Calculated properties

PBEsol run on IrAl2 (space group P4/mmm, tetragonal) finished: unit-cell volume (3 atoms) = 50.62 Å³
r2SCAN+rVV10 run on B2O3 (space group P63, hexagonal) finished: conventional cell volume = 415.6 Å³, number of atoms in the cell = 20, volume per atom = 20.78 Å³
PBEsol run on GaTi2N (space group P63/mmc, hexagonal) finished: unit-cell volume = 101.4 Å³, number of formula units Z = 2, volume per atom = 12.67 Å³
LDA run on LaOCl (space group P4/nmm, tetragonal) finished: unit cell volume = 110.1 Å³, number of formula units Z = 2
LDA run on PdBa (space group Cmcm, orthorhombic) finished: unit cell volume = 224.7 Å³, number of formula units Z = 4
r2SCAN run on Mn3O4 (space group I41/amd, tetragonal) finished: conventional cell volume (28 atoms) = 311.4 Å³
HSE06 run on GaZnAgS3 (space group Cm, monoclinic) finished: unit cell volume = 254.1 Å³, number of atoms in the cell = 12
r2SCAN+U run on Fe4CdMgO8 (space group F-43m, cubic) finished: cell volume (56 atoms) = 637.8 Å³, volume per atom = 11.39 Å³
SevenNet-l3i5 (machine-learned potential) run on AgCuSi4P6 (space group Cm, monoclinic) finished: volume of the conventional unit cell (24 atoms) = 445.9 Å³
LDA run on ZnCu2Ni (space group P4/mmm, tetragonal) finished: volume of the unit cell (4 atoms) = 43.48 Å³, volume per atom = 10.87 Å³
PBEsol run on Al2Rh3La (space group P6/mmm, hexagonal) finished: conventional cell volume = 102.6 Å³, number of atoms in the cell = 6
PBEsol run on CuYSTe (space group P21/c, monoclinic) finished: unit cell volume = 331.9 Å³, number of atoms in the cell = 16
OFR2 run on CdI2-type NiTe2 finished: unit cell volume = 66.93 Å³, number of atoms in the cell = 3
CHGNet 0.3.0 (machine-learned potential) run on Ti2RuFeO6 (space group R3) finished: unit cell volume (hexagonal axes) = 322.9 Å³, number of atoms in the cell = 30
r2SCAN run on U2N2Te (space group I4/mmm) finished: volume of the unit cell = 194.9 Å³, number of atoms in the cell = 10, volume per atom = 19.49 Å³
PBE+U run on Gd3Sc8Ru4 (space group Fm-3m) finished: unit cell volume = 2586 Å³, number of atoms in the cell = 120, volume per atom = 21.55 Å³
HSE06 run on Ni6Sc2B (space group Fm-3m, cubic) finished: unit cell volume (36 atoms) = 424.3 Å³
r2SCAN+SOC run on AlW2Nb (space group I41/amd, tetragonal) finished: conventional cell volume (Z = 8) = 516.1 Å³
TM run on Au3In2Sn (space group R32) (remark: doubtful: it relaxed to a cell whose proportions differ from the given one's by over 8%) finished: cell volume (hexagonal axes) = 388.3 Å³, number of atoms in the cell = 18, volume per atom = 21.57 Å³
GFN1-xTB (tight binding) run on GeSi2 (space group P-3m1, trigonal) finished: cell volume V (6 atoms) = 135.8 Å³
r2SCAN run on TlLa3Ge (space group P63/mmc, hexagonal) finished: conventional cell volume = 311.2 Å³, number of atoms in the cell = 10
PBEsol run on ordered ZnTe0.5S0.5 (space group Pmc21, orthorhombic) finished: volume of the unit cell = 186.2 Å³, number of atoms in the cell = 8, volume per atom = 23.27 Å³
PET-MAD-S 1.6 (machine-learned potential) run on ZrHf3C4 (space group R-3m) finished: unit cell volume (hexagonal axes) = 304.0 Å³, number of atoms in the cell = 24
r2SCAN run on CdNa2GeS4 (space group I-4, tetragonal) finished: cell volume (Z = 2) = 398.1 Å³, volume per atom = 24.88 Å³